Simulation summary

Cu-Au-Ag compound CuAu3Ag8 [C2/m] | DFT-r2SCAN (remark: doubtful: the cell and its end members may not have kept one structure) | formation energy referenced to the Immm phases of AuAg2 and CuAg2: 6.812 meV per atom